DFT results

According to r2SCAN+SOC, Ti3Mo3RhCu [R3] has a cell volume V (hexagonal axes, Z = 3) of 361.1 Å³.

According to DFT (PBEsol), Cu1 Nd2 O4 [I4/mmm, tetragonal] has a cell volume V (Z = 2) of 178.4 Å³.